## ZrTi2Te4 in C2/m
PET-MAD-S 1.6 (machine-learned potential) results
unit-cell volume (Z = 2): 364.8 Å³
volume per atom: 26.06 Å³

## CuHg2Ga in I4/mcm
r2SCAN meta-GGA results
volume of the unit cell (32 atoms): 636.5 Å³

## Ca3LaFe4C4 in I4mm
r2SCAN meta-GGA results
cell volume V: 391.4 Å³
number of formula units Z: 2
volume per atom: 16.31 Å³

## zinc-blende aluminum phosphide in F-43m
GFN1-xTB (tight binding) results
conventional cell volume: 172.1 Å³
number of atoms in the cell: 8

## TeSe3 in Cmmm
PET-OMAD-S (machine-learned potential) results
unit cell volume (Z = 2): 190.4 Å³
volume per atom: 23.80 Å³

## Li2MgPb in P63/mmc
MACE-MPA-0 (machine-learned potential) results
conventional cell volume: 181.8 Å³
number of atoms in the cell: 8

## α-tungsten monoboride
SevenNet-0 (machine-learned potential) results
cell volume V (Z = 8): 168.9 Å³
volume per atom: 10.55 Å³

## NbRuCo4 in F-43m
DFT (PBEsol) results
volume of the conventional unit cell (Z = 4): 286.6 Å³

## Li4Mn4CN2S in Pnc2
r2SCAN meta-GGA results
unit cell volume (24 atoms): 288.2 Å³

## Ca7MgSi4 in P-43m
DFT (PBEsol) results
unit cell volume (12 atoms): 343.7 Å³
volume per atom: 28.64 Å³

## zinc hexafluorotitanate in Fm-3m
PET-MAD-S 1.6 (machine-learned potential) results
conventional cell volume: 466.1 Å³
number of atoms in the cell: 32

## Rb2TlLaBr6 in P21/c
r2SCAN+rVV10 results
conventional cell volume (Z = 2): 767.0 Å³

## Sc2GeHfO7 in Cm
r2SCAN meta-GGA results
unit cell volume: 297.4 Å³
number of formula units Z: 2

## Ta4NbMo in Amm2
MACE-MPA-0 (machine-learned potential) results
unit-cell volume (12 atoms): 213.1 Å³

## Heusler TiRu2Sn in Fm-3m
DFT (PBEsol) results
unit cell volume (16 atoms): 240.8 Å³
volume per atom: 15.05 Å³

## Co3CuSe4S4 in C2/m
r2SCAN meta-GGA results
unit cell volume: 411.1 Å³
number of formula units Z: 2

## Na3AuO in Pm-3m
r2SCAN meta-GGA results
unit cell volume (5 atoms): 93.50 Å³

## BeZn2Se3 in P3m1
r2SCAN meta-GGA results
unit cell volume (Z = 1): 125.4 Å³

## LaSc2AlN4 in P2/m
r2SCAN meta-GGA results
unit cell volume: 102.2 Å³
number of formula units Z: 1

## CaAl4O7 in C2/c
DFT (PBEsol) results
unit cell volume: 597.6 Å³
number of formula units Z: 4

## GeWO5 in I4mm
MACE-MPA-0 (machine-learned potential) results
unit-cell volume (14 atoms): 233.9 Å³
volume per atom: 16.71 Å³

## La2Nb2O5Se2 in I4/mmm
r2SCAN meta-GGA results
conventional cell volume: 395.8 Å³
number of atoms in the cell: 22

## WSe3O12 in C2
PET-MAD-S 1.6 (machine-learned potential) results
conventional cell volume (Z = 2): 308.8 Å³

## orthorhombic calcium zirconate in Pnma
HSE06 hybrid DFT results
unit cell volume: 257.0 Å³
number of formula units Z: 4

## RbScSe2 in R-3m
r2SCAN+rVV10 results
unit-cell volume (hexagonal axes, Z = 3): 325.3 Å³
volume per atom: 27.11 Å³

## δ-tungsten mononitride in P-6m2
DFT-LDA results
unit cell volume (Z = 1): 19.66 Å³

## TaNb2W4Ti in R-3m
GAM results
unit-cell volume (hexagonal axes): 400.8 Å³
number of atoms in the cell: 24

## Mo3Pd in Pm-3n
HSE06 hybrid DFT results
unit cell volume (Z = 2): 120.9 Å³

## ThCuSbO in P4/nmm
DFT (PBEsol) results
conventional cell volume: 145.1 Å³
number of atoms in the cell: 8
volume per atom: 18.14 Å³

## MoSn2S5Se in P3m1
r2SCAN+rVV10 results
volume of the unit cell: 195.8 Å³
number of formula units Z: 1

## Rh2Zn3 in I4/mmm
r2SCAN meta-GGA results
unit cell volume: 133.8 Å³
number of atoms in the cell: 10

## LiTlBr2 in P4/mmm
DFT (PBE) results
unit cell volume: 332.5 Å³
number of formula units Z: 3